With r²SCAN, we obtain for Y2Pt4Ga3Ge (P-4m2) a states at the Fermi level per eV per atom of its element (Y 4d) of 0.48, a states at the Fermi level per eV per atom of its element (Pt 5d) of 0.16, a states at the Fermi level per eV per atom of its element (Ga 4s) of 0.027, a states at the Fermi level per eV per atom of its element (Ga 4p) of 0.27, a states at the Fermi level per eV per atom of its element (Ge 4s) of 0.010 and a states at the Fermi level per eV per atom of its element (Ge 4p) of 0.17.
With PBEsol+SOC, we obtain for NiAs-type RhBi (P63/mmc) a highest phonon energy of 26 meV.
Calculations on Sc4CoCu2Ga (R-3m) with r²SCAN yield a nearest neighbours (Sc–Co) of 2.70 Å, a nearest neighbours (Sc–Cu) of 2.74 Å and a nearest neighbours (Sc–Ga) of 2.85 Å.
Calculations on CaAl2O(BO3)2 (R-3c) (evaluated at temperature T = 300 K) with r²SCAN yield a frequency below which heat is carried (50%) of 89 cm-1 and a frequency below which heat is carried (90%) of 262 cm-1.
With r²SCAN+rVV10 with HSE06 band edges, we obtain for an AgGaTe2 (110) (I-42d)/InGaSb2 (112) (P-4m2) [zincblende (110)] heterostructure, fit 2 (remark: not checked against measurements) a valence offset (film less substrate) of -0.54 eV and a conduction offset (film less substrate) of 0.41 eV.
With r²SCAN+U, we obtain for RbKPuCl6 (rubidium potassium plutonium chloride) (Cc) a sizes of spin moments (with spin-orbit coupling, Pu) of 3.68 μB and a net spin moment (with spin-orbit coupling) of 3.86 μB per formula unit.
With r²SCAN+SOC, we obtain for C15H10N2OS (P-1) a valence spin splitting of 0.00 meV, a valence spin splitting coefficient α of 0.00 eV Å, a conduction spin splitting of 0.00 meV and a conduction spin splitting coefficient α of 0.00 eV Å.
Calculations on La2Pt6SnB (R-3m) with r²SCAN yield a formation energy of -0.92 eV/atom.